First-principles data

LiBi<sub>3</sub>O<sub>4</sub>I<sub>2</sub> [Amm2] was studied in r2SCAN+D4, where its unit cell volume (Z = 2) equals 413.6 Å³.
Within r²SCAN, BeMg<sub>2</sub>SeS<sub>2</sub> [Cm] is found to have a unit cell volume of 502.0 Å³ and a number of formula units Z of 4.
Bi<sub>2</sub>FeGaO<sub>6</sub> [P1] was studied in r2SCAN+U, where its unit cell volume equals 133.6 Å³ and its number of formula units Z equals 1.
Rb<sub>2</sub>HCl [R-3m] was studied in r2SCAN+rVV10, where its unit cell volume (hexagonal axes) equals 370.7 Å³ and its number of atoms in the cell equals 12.
Within GGA-PBEsol, Ga<sub>3</sub>N<sub>2</sub>Sb [I-4m2] is found to have a unit cell volume (Z = 2) of 194.4 Å³.
Within PET-OMAD-S (machine-learned potential), NaBaAgSnTe<sub>4</sub> [I-4] is found to have a unit cell volume (Z = 2) of 546.4 Å³ and a volume per atom of 34.15 Å³.
ZrSnS<sub>3</sub>Se [Cm] was studied in r2SCAN+D3(BJ), where its unit cell volume equals 287.5 Å³, its number of atoms in the cell equals 12 and its volume per atom equals 23.96 Å³.
LiN3 [Pa-3] was studied in r²SCAN, where its unit cell volume equals 171.2 Å³ and its number of atoms in the cell equals 16.